{"formula": "Nb2 Ta1 W3", "sg": "P4/mmm", "xc": "PET-OMat-S (machine-learned potential)", "lowest q = 0 optical phonon frequency ν_opt (minus sign if imaginary) [cm-1]": 68.08}